Calculated properties

| formula | symmetry | theory | volume per atom [Å³ per atom] |
|---|---|---|---|
| BiCr(PO4)2 | P-3m1 | r²SCAN+U | 12.3 |